Formula & Space group & Theory & Result \\
\hline
K₂Si₄O₉ (potassium tetrasilicate) & P1̄, No. 2 & DD-r2SCANH & theoretical VBM–CBM gap 9.12 eV \\
Pd₄CuSn & C2/m, No. 12 & r2SCAN meta-GGA & Pd 4d partial density of states at the Fermi level per eV per Pd atom 0.31; Cu 3d partial density of states at the Fermi level per eV per Cu atom 0.16; Sn 5s partial density of states at the Fermi level per eV per Sn atom 0.11; Sn 5p partial density of states at the Fermi level per eV per Sn atom 0.37 \\
Zr₂Ti₂C₃ & C2/m, No. 12 & r2SCAN meta-GGA & min. internuclear distance 2.121 angstrom \\
SrZnAsBr & R3̄m, No. 166 & r2SCAN+rVV10 & electron effective mass in the ab plane 0.10 m_e \\
InGa₂NSb₂ & Cm, No. 8 & LAK & DOS within ~0.2 eV of EF 0.135 states/eV per atom \\
Cs₆Au₂H₃Cl & C2/m, No. 12 & r2SCAN+rVV10 & mean Bader charge on cesium atoms 0.77 e; mean Bader charge on gold atoms -0.75 e; mean Bader charge on hydrogen atoms -0.76 e; mean Bader charge on chlorine atoms -0.85 e \\
Cs4(CN)Br3 & R3m & diffusion Monte Carlo on cohesion (with LDA's fixed nodes) & cohesive energy E_coh from diffusion quantum Monte Carlo 3.72 eV per atom \\
In(NO₃)₃ (indium nitrate) & Cc, No. 9 & r2SCAN meta-GGA & energy above the convex hull 0.0 meV per atom; E_coh per atom 3.79 eV per atom; density 2.55 g/cm³ \\